First-principles data

Compound & Space group & Method & Result \\
\hline
CaMn2F10 & #5 & r2SCAN+U & hole mass (at 2° from a) 15 m_e; hole mass (along b) 25 m_e \\
BaMg2N2 & #164 & r2SCAN meta-GGA & hole mass (in the ab plane) 1.4 m_e; hole mass (along c) 0.63 m_e \\
K3Nd2YSe6 & #12 & r2SCAN+rVV10 & hole mass (along b) 0.54 m_e; hole mass (along a) 0.54 m_e; hole mass (normal to the ab plane) 2.8 m_e \\
BaLaF6 & #2 & r2SCAN meta-GGA & hole mass (at 2° from [011]) 5.0 m_e; hole mass (at 25° from a) 26 m_e \\